Calculated properties

When NaAlSi3O8 (space group C2, #5) (element: Na) is calculated with a learned potential, harmonic, at constant volume, on a structure that the potential relaxed and DFT didn't, the harmonic heat capacity at 298 K by a learned potential is 202 J/(mol K). When NaAlSi3O8 (low albite, P-1) is measured, the heat capacity is 49.2 cal/(mol K) (300 K, calorimetry).